Within HSEsol, BaCaO2 (space group P6_3/mmc) is found to have a magnetic moment of 0.00 μB per formula unit. Within r2SCAN+rVV10, Be4Te3S (space group I-42m) is found to have a total moment μ_tot of 0.00 μB per formula unit. Within r2SCAN+rVV10, K2Hg3Sn2 (space group R-3m) is found to have a magnetic moment of 0.00 μB/formula unit. Within r2SCAN meta-GGA, Mo2FeCo3 (space group P63/mmc) is found to have a net magnetic moment of 7.82 μB/formula unit. Within HSE03, Co2PtO4 (space group Imma) (remark: not the ground state) is found to have a net moment per formula unit of 6.00 μB. MoFe2Rh (space group I4/mmm) was studied in DFT-LDA, where its total magnetic moment per formula unit equals 0.00 μB. Li4FeF7 (space group F-43m) was studied in r2SCAN+U, where its total spin moment per formula unit equals 0.00 μB. Within r2SCAN+rVV10, Na3InTe2 (space group Pn-3m) is found to have a total magnetic moment of 0.00 μB/formula unit.